Simulation summary

| Formula | Symmetry | Case | Theory | Remark | Total magnetic moment per cell [Bohr magnetons] | Highest spin magnetic moment among all atomic sites [Bohr magnetons] | Largest single-atom μ$_{orb}$ (magnitude) [Bohr magnetons] |
|---|---|---|---|---|---|---|---|
| SrCuBi | P6$_{3}$/mmc | cobalt dopant on a copper site (Co$_\text{Cu}$), sublattice concentration 1/8 | PBEsol+SOC | doubtful: the moment doesn't fit the electron count, so bands are partly filled on this k-mesh | 1.508 | 1.376 | 0.533 |